Computed values

PBEsol+DMFT run on niobium vanadium nitride (Nb2V4N3) in C2, #5 finished: electronic specific-heat coefficient γ = 14.571 mJ/(mol K²)
r2SCAN+rVV10 run on amorphous Si31As19Se37Te13 (remark: a learned potential made the glass) finished: vibrational entropy at room temperature = 4.25 k_B per atom, ZPE = 37.3 meV atom⁻¹
r²SCAN run on actinium hydride (AcH2) in Fm-3m, #225 finished: formation energy relative to the convex hull = 0.0 meV atom⁻¹, energy of cohesion = 3.42 eV/atom, DOS(EF) = 0.29 per eV per atom, bare electronic specific heat coefficient γ = 2.04 mJ/(mol K²), density ρ = 7.34 g/cm3, formation energy per atom including spin-orbit coupling = -0.687 eV/atom; vs expt.: density = 8.35 g/cm³ (CaF2 type, hydrogen content uncertain, AcH2+x, X-ray diffraction)
r²SCAN run on Ca-Y compound CaY7 in Fm-3m, #225 finished: formation energy relative to the convex hull = 97 meV atom⁻¹, energy of cohesion = 3.77 eV/atom, DOS(EF) = 1.00 per eV per atom, bare electronic specific heat coefficient γ = 18.88 mJ/(mol K²), density ρ = 3.96 g/cm3